We ran DFT-HSE06 on monoclinic Cs3Bi3S3TeSe2 (space group Cm) and found that its cell volume (Z = 2) is 805.5 Å³.
We ran PET-OMAD-S+D3(BJ) (machine-learned potential) on trigonal ordered Ga0.75Al0.25Sb (space group P3m1) and found that its unit cell volume (8 atoms) is 221.1 Å³ and its volume per atom is 27.64 Å³.
When cubic TiZr2V (space group F-43m) is calculated with MACE-MPA-0 (machine-learned potential), the unit cell volume (Z = 4) is 305.9 Å³ and the volume per atom is 19.12 Å³.
When C16H13NO2 (space group P-1) is calculated with r2SCAN+rVV10, the unit cell volume is 581.8 Å³ and the number of formula units Z is 2.
We ran r2SCAN+SOC on Nb4C3N (space group Fmm2) and found that its unit-cell volume (32 atoms) is 364.3 Å³ and its volume per atom is 11.38 Å³.
We ran r2SCAN+D3(BJ) on monoclinic ZrPtSSe3 (space group Cm) and found that its volume of the conventional unit cell (12 atoms) is 276.8 Å³.
When cubic Ni7Cu (space group Fm-3m) is calculated with PET-OMat-S (machine-learned potential), the unit cell volume (Z = 4) is 347.6 Å³.
We ran DFT-PBEsol on hexagonal CdS (space group P63mc) and found that its cell volume V (16 atoms) is 393.7 Å³.
When tetragonal Sr3Al2O6 (space group I4/mmm) is calculated with MACE-MPA-0 (machine-learned potential), the volume of the unit cell is 291.3 Å³ and the number of atoms in the cell is 22.
We ran DFT-PBEsol on cubic ordered Ba0.5Sr0.5TiO3 (space group Fm-3m) and found that its cell volume V is 486.4 Å³ and its number of atoms in the cell is 40.
We ran DFT-r2SCAN on hexagonal LaNiP (space group P-6m2) and found that its volume of the unit cell (3 atoms) is 57.48 Å³.
We ran DFT-r2SCAN on monoclinic Pd2VSe4 (space group C2/m) and found that its unit cell volume (Z = 2) is 271.9 Å³.
We ran DFT-r2SCAN on tetragonal Sr2Lu2O5 (space group P4/mmm) and found that its cell volume (Z = 1) is 143.9 Å³ and its volume per atom is 15.99 Å³.
When monoclinic Tl5SbS6 (space group C2/m) is calculated with r2SCAN+rVV10, the cell volume is 599.3 Å³ and the number of formula units Z is 2.
We ran DFT-r2SCAN on monoclinic Er5Ir2O12 (space group C2/m) and found that its cell volume V is 487.2 Å³ and its number of formula units Z is 2.
We ran PBE+U on monoclinic Na2FeCr3O8 (space group C2/m) and found that its unit cell volume (28 atoms) is 325.6 Å³.
We ran r2SCAN+U on monoclinic MgCo3P8O24 (space group C2) and found that its volume of the unit cell (72 atoms) is 855.4 Å³.
When Na7Ag5Sb4O16 (space group P2) is calculated with DFT-HSE06, the conventional cell volume (32 atoms) is 423.8 Å³ and the volume per atom is 13.24 Å³.
When zircon-type ScPO4 (space group I41/amd) is calculated with MACE-MPA-0 (machine-learned potential), the cell volume is 262.2 Å³ and the number of formula units Z is 4.
We ran DFT-PBEsol on Ta3V3In2 (space group I4mm) and found that its conventional cell volume is 268.0 Å³ and its number of atoms in the cell is 16.
When trigonal InGaSb2 (space group P3m1) is calculated with PET-OMAD-S (machine-learned potential), the unit cell volume is 126.2 Å³ and the number of formula units Z is 1.
When tetragonal Ag3IrAu2 (space group P4/mmm) is calculated with DFT-r2SCAN, the volume of the unit cell is 100.4 Å³ and the number of atoms in the cell is 6.
When rhombohedral SnGe4STe4 (space group R3m) is calculated with DFT-PBEsol, the cell volume (hexagonal axes) is 772.9 Å³ and the number of formula units Z is 3.
When tetragonal Zr2Ti5Co2Ni (space group P4/mbm) is calculated with DFT-r2SCAN, the cell volume V is 322.6 Å³ and the number of formula units Z is 2.
We ran rev-vdW-DF2 on Ga2AlInTeSeS2 (space group Cm) and found that its unit cell volume (32 atoms) is 833.3 Å³.
We ran DFT-r2SCAN on tetragonal TiRu2OsAl2 (space group P4/mmm) and found that its unit cell volume is 164.5 Å³, its number of atoms in the cell is 12 and its volume per atom is 13.71 Å³.
We ran GFN1-xTB (tight binding) on rhombohedral Co2Ni3Si10 (space group R-3m) and found that its unit-cell volume (hexagonal axes) is 644.6 Å³ and its number of atoms in the cell is 45.
When MAB phase Mo2AlB2 is calculated with r2SCAN+rVV10, the unit-cell volume is 110.0 Å³ and the number of formula units Z is 2.
We ran PET-OMat-S (machine-learned potential) on NiAl2O4 spinel and found that its conventional cell volume is 545.2 Å³ and its number of formula units Z is 8.
We ran DFT-r2SCAN on tetragonal TbCo4B4 (space group P42/nmc) and found that its volume of the unit cell (Z = 2) is 173.2 Å³.
We ran MACE-MPA-0 (machine-learned potential) on cubic perovskite LaFeO3 and found that its unit-cell volume (Z = 1) is 61.73 Å³ and its volume per atom is 12.35 Å³.
We ran r2SCAN+D3 on monoclinic SiH3I (space group P21/c) and found that its volume of the conventional unit cell (20 atoms) is 385.4 Å³.